{"compound": "Sc3MgC4", "space_group": "Immm", "method": "r2SCAN", "unit-cell volume (Z = 2) [Å³]": 193.9, "volume per atom [Å³]": 12.12}
{"compound": "Pt4AgTiCu4", "space_group": "Pmmm", "method": "r2SCAN", "unit cell volume (Z = 1) [Å³]": 140.0}
{"compound": "VMo2N3", "space_group": "P3m1", "method": "r2SCAN", "unit cell volume (Z = 2) [Å³]": 114.2, "volume per atom [Å³]": 9.520}
{"compound": "Ga3AlAs3Bi", "space_group": "Pm", "method": "PBEsol", "unit cell volume [Å³]": 198.9, "number of atoms in the cell": 8, "volume per atom [Å³]": 24.86}
{"compound": "CGe2Si5", "space_group": "Pmm2", "method": "GFN1-xTB (tight binding)", "conventional cell volume (8 atoms) [Å³]": 153.7, "volume per atom [Å³]": 19.21}
{"compound": "Cu2ScAlSe4", "space_group": "Fmm2", "method": "PET-MAD-S 1.6 (machine-learned potential)", "unit cell volume (Z = 4) [Å³]": 731.0}
{"compound": "wurtzite indium(III) arsenide", "method": "PBEsol+D3(BJ)", "cell volume V (Z = 2) [Å³]": 109.0}
{"compound": "ZnCdNb2O7", "space_group": "Imma", "method": "PBEsol", "volume of the conventional unit cell (Z = 4) [Å³]": 538.6}
{"compound": "Fe3Ni4Sb4", "space_group": "P-43m", "method": "r2SCAN", "unit-cell volume [Å³]": 194.9, "number of formula units Z": 1, "volume per atom [Å³]": 17.72}
{"compound": "hcp Ni", "space_group": "P63/mmc", "method": "PBEsol", "volume of the conventional unit cell (2 atoms) [Å³]": 20.83}
{"compound": "Lu7Bi8AlO32", "space_group": "C2", "method": "r2SCAN", "unit cell volume (96 atoms) [Å³]": 1193}
{"compound": "BaPbO2", "space_group": "Pbcm", "method": "r²SCAN+rVV10", "unit cell volume (16 atoms) [Å³]": 337.6, "volume per atom [Å³]": 21.10}
{"compound": "HfRuTaO7", "space_group": "Pna21", "method": "r²SCAN+rVV10", "unit-cell volume [Å³]": 466.0, "number of formula units Z": 4}
{"compound": "Rb3Au3Sb2", "space_group": "R-3m", "method": "PBEsol+D3(BJ)", "conventional cell volume (hexagonal axes, Z = 3) [Å³]": 691.5}
{"compound": "Mg7IrPt2", "space_group": "P3m1", "method": "r2SCAN", "volume of the unit cell [Å³]": 188.6, "number of atoms in the cell": 10, "volume per atom [Å³]": 18.86}
{"compound": "La3Ir3O11", "space_group": "Pn-3", "method": "r2SCAN", "unit cell volume (Z = 4) [Å³]": 857.5}